Simulation summary

- SnTeS4 [P-1, #2], (100) biaxial strain, ε = +1%: SevenNet-l3i5+D3(BJ) (machine-learned potential) atomic volume 24 A^3/atom